Calculated properties

Q: What does r2SCAN+rVV10 give for orthorhombic As₂K₂Pt [Cmcm, no. 63]?
A: The vibrational entropy (50 K) is 39.5 J/(mol K), the vibrational entropy (100 K) is 93.5 J/(mol K), the vibrational entropy (200 K) is 167.5 J/(mol K), the vibrational entropy (298 K) is 215.0 J/(mol K), the vibrational entropy (600 K) is 300.5 J/(mol K) and the vibrational entropy (1000 K) is 363.5 J/(mol K).